Within GGA-PBE, MoAu2O4 (I41/amd) is found to have a cell volume (Z = 4) of 2578 Å³.
C18H10BrFNNiS10 (P1) was studied in r2SCAN+rVV10, where its unit cell volume equals 598.5 Å³ and its number of atoms in the cell equals 42.